Simulation summary

r2SCAN+rVV10 run on C16H12ClFO2S [P-1] finished: volume of the unit cell (66 atoms) = 669.9 Å³, volume per atom = 10.15 Å³
DFT (r2SCAN) run on CoPt4CuAl2 [I4/mmm] finished: conventional cell volume = 220.5 Å³, number of formula units Z = 2, volume per atom = 13.78 Å³
DFT (PBE) run on V2CO [P-6m2] finished: cell volume V = 36.51 Å³, number of formula units Z = 1, volume per atom = 9.128 Å³
DFT (r2SCAN) run on Sr3Ca7Ag4 [C2/m] finished: volume of the unit cell = 990.1 Å³, number of formula units Z = 2, volume per atom = 35.36 Å³
DFT (r2SCAN) run on Ba2ZnF6 [P-3m1] finished: unit-cell volume (9 atoms) = 130.5 Å³
vdW-DF-cx run on half-Heusler ScPdSb finished: cell volume V (12 atoms) = 253.7 Å³
DFT (PBEsol) run on sodium yttrium fluoride [R-3m] finished: cell volume (hexagonal axes) = 247.1 Å³, number of formula units Z = 3
DFT (r2SCAN) run on In4PAsSb2 [P3m1] finished: cell volume = 248.7 Å³, number of formula units Z = 1